DFT results

Calculations on Al$_{2}$AuBa$_{2}$ (space group C2/c, no. 15) with r²SCAN yield an average Ba Bader charge of 1.10 e, an average Au Bader charge of -2.49 e and an average Al Bader charge of 0.14 e.